AuInSe2 [No. 113]
functional: r2SCAN+rVV10
conventional cell volume (Z = 2): 214.6 Å³

Ba2Lu2O5 [Ima2]
functional: HSE06
unit-cell volume: 643.0 Å³
number of formula units Z: 4

In6AlN7 [No. 119]
functional: PET-MAD-S 1.6 (machine-learned potential)
unit cell volume (28 atoms): 412.6 Å³

CdCr2Te4 [No. 227]
functional: PBEsol
conventional cell volume: 1516 Å³
number of formula units Z: 8

Ca2PbO4 [I4/mmm]
functional: SevenNet-l3i5 (machine-learned potential)
unit-cell volume: 218.6 Å³
number of atoms in the cell: 14

Ti6PdPt [Pm-3]
functional: PBEsol
unit cell volume: 124.0 Å³
number of atoms in the cell: 8
volume per atom: 15.50 Å³

Nb2O3 [C2/c]
functional: r²SCAN
volume of the unit cell (Z = 4): 232.2 Å³
volume per atom: 11.61 Å³

BaU2O7 [No. 139]
functional: r2SCAN+U
unit-cell volume (20 atoms): 298.0 Å³